Simulation summary

According to r²SCAN, La2Rh5GaB2 (P4/mbm, #127) has a resistivity × MFP, worst axis of 23.1 ×10⁻¹⁶ Ω m².
At the r²SCAN level, Hf4Zn3Al (Pmm2, #25) shows a resistivity × MFP, worst axis of 35.1 ×10⁻¹⁶ Ω m².
At the r²SCAN level, Nb4ZnC2As (P-6m2) shows a resistivity × MFP, worst axis of 21.7 ×10⁻¹⁶ Ω m².
At the r²SCAN level, LaRuZn4 (Pmma) shows a resistivity × MFP, worst axis of 29.4 ×10⁻¹⁶ Ω m².
At the r²SCAN level, AcPd4Al (Cmmm, #65) shows a resistivity × MFP, worst axis of 29.6 ×10⁻¹⁶ Ω m².
At the r²SCAN level, ScRu6Ga5 (Cmmm, #65) shows a resistivity × MFP, worst axis of 11.2 ×10⁻¹⁶ Ω m² and a spin polarization P of the electric current of 5 %.
According to r²SCAN, Nb4SnC2As (P-6m2, #187) has a resistivity × MFP, worst axis of 23.4 ×10⁻¹⁶ Ω m².
According to r²SCAN, YNi4In (Cmmm, #65) has a resistivity × MFP, worst axis of 13.8 ×10⁻¹⁶ Ω m².
At the r²SCAN level, Sr2CuAu4Sn3 (P-4m2, #115) shows a resistivity × MFP, worst axis of 33.6 ×10⁻¹⁶ Ω m².
At the r²SCAN level, SmMo6S8 (R-3) shows a resistivity × MFP, worst axis of 91.8 ×10⁻¹⁶ Ω m².
According to r²SCAN, Y3PdAl3Ge2 (P-62m, #189) has a resistivity × MFP, worst axis of 32.7 ×10⁻¹⁶ Ω m².
At the r2SCAN+rVV10 level, La4RuN (C2/m) shows a resistivity × MFP, worst axis of 37.4 ×10⁻¹⁶ Ω m² and a spin polarization P of the electric current of -23 %.